Calculated properties

compound; symmetry; method; tuned SR EXX fraction [%]; mean-square spread of the Wannier orbital chosen for optimal tuning [Å²]
monoclinic Y2O4; C2/m; an optimally tuned hybrid (PBE-based); 34.1; 1.91
monoclinic ordered GeSe0.5S0.5; P21/m; an optimally tuned hybrid (PBE-based); 24.3; 2.91
Sr3Si2As4; C2/c; an optimally tuned hybrid (PBE-based); 29.2; 3.52